Simulation summary

1. monoclinic TiNi₂Pt₈ (C2/m, no. 12): r²SCAN convex hull distance ΔE_hull 49 meV atom⁻¹, E_coh 5.78 eV atom⁻¹, density of states at the Fermi level 0.90 per eV per atom, band value of the electronic specific heat coefficient 23.3 mJ/(mol K²), calculated density 17.95 g/cm3, SOC-corrected formation energy -0.360 eV atom⁻¹
2. hexagonal Sr₃PdIn₃Ge₂ (P6̄2m, no. 189): r²SCAN convex hull distance ΔE_hull 33 meV atom⁻¹, E_coh 3.38 eV atom⁻¹, density of states at the Fermi level 0.39 per eV per atom, band value of the electronic specific heat coefficient 8.19 mJ/(mol K²), calculated density 6.20 g/cm3
3. tetragonal Y₂Ir₄CuGe₃ (P4̄m2, no. 115): r²SCAN convex hull distance ΔE_hull 49 meV atom⁻¹, E_coh 5.98 eV atom⁻¹, density of states at the Fermi level 0.51 per eV per atom, band value of the electronic specific heat coefficient 12.1 mJ/(mol K²), calculated density 11.69 g/cm3, SOC-corrected formation energy -0.736 eV atom⁻¹
4. rhombohedral Sc₈As₃PS₄ (R3̄m, no. 166): r²SCAN convex hull distance ΔE_hull 9 meV atom⁻¹, E_coh 5.40 eV atom⁻¹, density of states at the Fermi level 0.36 per eV per atom, band value of the electronic specific heat coefficient 13.8 mJ/(mol K²), calculated density 4.08 g/cm3
5. PaBe13 (Fm-3c): r²SCAN convex hull distance ΔE_hull 0.0 meV atom⁻¹, E_coh 4.12 eV atom⁻¹, density of states at the Fermi level 0.30 per eV per atom, band value of the electronic specific heat coefficient 10.1 mJ/(mol K²), calculated density 4.35 g/cm3, SOC-corrected formation energy -0.144 eV atom⁻¹
6. PaCo2Ni (P4/mmm): r²SCAN convex hull distance ΔE_hull 39 meV atom⁻¹, E_coh 5.33 eV atom⁻¹, density of states at the Fermi level 0.62 per eV per atom, band value of the electronic specific heat coefficient 5.80 mJ/(mol K²), calculated density 12.43 g/cm3, SOC-corrected formation energy -0.253 eV atom⁻¹
7. monoclinic Y₃CSe (C2/c, no. 15): r²SCAN convex hull distance ΔE_hull 54 meV atom⁻¹, E_coh 5.58 eV atom⁻¹, density of states at the Fermi level 0.40 per eV per atom, band value of the electronic specific heat coefficient 4.65 mJ/(mol K²), calculated density 5.00 g/cm3
8. La2HfPt4Ge3 (P-4m2): r²SCAN convex hull distance ΔE_hull 99 meV atom⁻¹, E_coh 5.90 eV atom⁻¹, density of states at the Fermi level 0.65 per eV per atom, band value of the electronic specific heat coefficient 15.2 mJ/(mol K²), calculated density 11.97 g/cm3, SOC-corrected formation energy -1.034 eV atom⁻¹
9. CaAg5Ga2 (Immm): r²SCAN convex hull distance ΔE_hull 82 meV atom⁻¹, E_coh 2.91 eV atom⁻¹, density of states at the Fermi level 0.36 per eV per atom, band value of the electronic specific heat coefficient 6.88 mJ/(mol K²), calculated density 7.64 g/cm3
10. tetragonal ScAuP₂ (P4/nmm, no. 129): r²SCAN convex hull distance ΔE_hull 311 meV atom⁻¹, E_coh 4.17 eV atom⁻¹, density of states at the Fermi level 0.31 per eV per atom, band value of the electronic specific heat coefficient 2.92 mJ/(mol K²), calculated density 7.37 g/cm3, SOC-corrected formation energy -0.621 eV atom⁻¹
11. HfIr4Sn6 (I-42m): r²SCAN convex hull distance ΔE_hull 191 meV atom⁻¹, E_coh 5.22 eV atom⁻¹, density of states at the Fermi level 0.33 per eV per atom, band value of the electronic specific heat coefficient 8.6 mJ/(mol K²), calculated density 11.91 g/cm3, SOC-corrected formation energy -0.254 eV atom⁻¹
12. La2PdAl3 (P63/mmc): r²SCAN convex hull distance ΔE_hull 15 meV atom⁻¹, E_coh 4.46 eV atom⁻¹, density of states at the Fermi level 0.57 per eV per atom, band value of the electronic specific heat coefficient 8.04 mJ/(mol K²), calculated density 5.98 g/cm3
13. Zr3Co (I-42m): r²SCAN convex hull distance ΔE_hull 70 meV atom⁻¹, E_coh 5.54 eV atom⁻¹, density of states at the Fermi level 1.07 per eV per atom, band value of the electronic specific heat coefficient 10.08 mJ/(mol K²), calculated density 7.07 g/cm3; vs lab value: Zr3Co (PuBr3 (BRe3) type, Cmcm): density 7.07 g/cm³
14. tetragonal SrMgIrZn₂ (P4/mmm, no. 123): r²SCAN convex hull distance ΔE_hull 67 meV atom⁻¹, E_coh 3.01 eV atom⁻¹, density of states at the Fermi level 0.37 per eV per atom, band value of the electronic specific heat coefficient 4.40 mJ/(mol K²), calculated density 6.24 g/cm3, SOC-corrected formation energy -0.293 eV atom⁻¹
15. orthorhombic NaTc₂O₂Cl₆ (Immm, no. 71): r²SCAN+rVV10 convex hull distance ΔE_hull 44 meV atom⁻¹, E_coh 3.90 eV atom⁻¹, density of states at the Fermi level 0.23 per eV per atom, band value of the electronic specific heat coefficient 6.1 mJ/(mol K²), calculated density 3.59 g/cm3
16. rhombohedral Mg₄IrCu₂ (R3̄m, no. 166): r²SCAN convex hull distance ΔE_hull 99 meV atom⁻¹, E_coh 3.26 eV atom⁻¹, density of states at the Fermi level 0.41 per eV per atom, band value of the electronic specific heat coefficient 6.72 mJ/(mol K²), calculated density 5.88 g/cm3, SOC-corrected formation energy -0.148 eV atom⁻¹
17. tetragonal La₅ZnSe₄ (I4/m, no. 87): r²SCAN+rVV10 convex hull distance ΔE_hull 12 meV atom⁻¹, E_coh 5.23 eV atom⁻¹, density of states at the Fermi level 0.49 per eV per atom, band value of the electronic specific heat coefficient 11.7 mJ/(mol K²), calculated density 6.26 g/cm3
18. Ba6SbSe4 (Cmcm): r²SCAN+rVV10 convex hull distance ΔE_hull 34 meV atom⁻¹, E_coh 4.46 eV atom⁻¹, density of states at the Fermi level 0.12 per eV per atom, band value of the electronic specific heat coefficient 3.1 mJ/(mol K²), calculated density 4.88 g/cm3, SOC-corrected formation energy -2.015 eV atom⁻¹
19. orthorhombic ZrGeAs (Pnma, no. 62): r²SCAN convex hull distance ΔE_hull 116 meV atom⁻¹, E_coh 4.92 eV atom⁻¹, density of states at the Fermi level 0.49 per eV per atom, band value of the electronic specific heat coefficient 3.42 mJ/(mol K²), calculated density 6.96 g/cm3
20. rhombohedral CoNi₂AuAl₄ (R3̄m, no. 166): r²SCAN convex hull distance ΔE_hull 74 meV atom⁻¹, E_coh 4.48 eV atom⁻¹, density of states at the Fermi level 0.26 per eV per atom, band value of the electronic specific heat coefficient 4.88 mJ/(mol K²), calculated density 7.79 g/cm3, SOC-corrected formation energy -0.513 eV atom⁻¹
21. rhombohedral Tm₂Fe₁₇C₃ (R3̄m, no. 166): r²SCAN convex hull distance ΔE_hull 50 meV atom⁻¹, density of states at the Fermi level 0.52 per eV per atom, band value of the electronic specific heat coefficient 27.1 mJ/(mol K²), calculated density 8.11 g/cm3, net magnetisation without the 4f contribution 41.80 μB per formula unit
22. orthorhombic LiInSbS₄ (Imma, no. 74): r²SCAN convex hull distance ΔE_hull 52 meV atom⁻¹, E_coh 3.32 eV atom⁻¹, density of states at the Fermi level 0.38 per eV per atom, band value of the electronic specific heat coefficient 6.23 mJ/(mol K²), calculated density 3.95 g/cm3, SOC-corrected formation energy -0.699 eV atom⁻¹
23. orthorhombic YNi₂Ga₃ (Cmcm, no. 63): r²SCAN convex hull distance ΔE_hull 25 meV atom⁻¹, E_coh 4.24 eV atom⁻¹, density of states at the Fermi level 0.45 per eV per atom, band value of the electronic specific heat coefficient 6.42 mJ/(mol K²), calculated density 7.31 g/cm3
24. monoclinic V₂NiSi₂ (C2/m, no. 12): r²SCAN convex hull distance ΔE_hull 86 meV atom⁻¹, E_coh 5.17 eV atom⁻¹, density of states at the Fermi level 0.28 per eV per atom, band value of the electronic specific heat coefficient 3.35 mJ/(mol K²), calculated density 5.64 g/cm3
25. tetragonal Hf₂PtSi₂ (P4/mbm, no. 127): r²SCAN convex hull distance ΔE_hull 48 meV atom⁻¹, E_coh 6.54 eV atom⁻¹, density of states at the Fermi level 0.42 per eV per atom, band value of the electronic specific heat coefficient 4.90 mJ/(mol K²), calculated density 12.37 g/cm3, SOC-corrected formation energy -0.987 eV atom⁻¹
26. RhCu5 (R32): r²SCAN convex hull distance ΔE_hull 29 meV atom⁻¹, E_coh 4.12 eV atom⁻¹, density of states at the Fermi level 0.43 per eV per atom, band value of the electronic specific heat coefficient 6.06 mJ/(mol K²), calculated density 9.73 g/cm3
27. monoclinic Ca₂Co₂P₂N (C2/m, no. 12): r²SCAN convex hull distance ΔE_hull 163 meV atom⁻¹, E_coh 4.46 eV atom⁻¹, density of states at the Fermi level 0.46 per eV per atom, band value of the electronic specific heat coefficient 7.63 mJ/(mol K²), calculated density 4.24 g/cm3
28. tetragonal PrMgSi₂ (I4₁/amd, no. 141): r²SCAN convex hull distance ΔE_hull 0.0 meV atom⁻¹, density of states at the Fermi level 0.20 per eV per atom, band value of the electronic specific heat coefficient 1.92 mJ/(mol K²), calculated density 4.35 g/cm3
29. trigonal BiGaAsO₆ (P3̄1c, no. 163): r²SCAN convex hull distance ΔE_hull 91 meV atom⁻¹, E_coh 4.23 eV atom⁻¹, density of states at the Fermi level 0.22 per eV per atom, band value of the electronic specific heat coefficient 4.68 mJ/(mol K²), calculated density 7.27 g/cm3, SOC-corrected formation energy -1.385 eV atom⁻¹
30. orthorhombic Ni₄PdPt (Pmmm, no. 47): r²SCAN convex hull distance ΔE_hull 44 meV atom⁻¹, E_coh 4.75 eV atom⁻¹, density of states at the Fermi level 1.13 per eV per atom, band value of the electronic specific heat coefficient 16.02 mJ/(mol K²), calculated density 12.12 g/cm3, SOC-corrected formation energy -0.019 eV atom⁻¹
31. beta'-Mo₉O₂₆: r²SCAN convex hull distance ΔE_hull 0.0 meV atom⁻¹, E_coh 5.65 eV atom⁻¹, density of states at the Fermi level 0.03 per eV per atom, band value of the electronic specific heat coefficient 2.8 mJ/(mol K²), calculated density 4.24 g/cm3
32. tetragonal Sr₂AuGa₃Ge₄ (P4̄m2, no. 115): r²SCAN convex hull distance ΔE_hull 87 meV atom⁻¹, E_coh 3.50 eV atom⁻¹, density of states at the Fermi level 0.24 per eV per atom, band value of the electronic specific heat coefficient 5.7 mJ/(mol K²), calculated density 6.70 g/cm3, SOC-corrected formation energy -0.397 eV atom⁻¹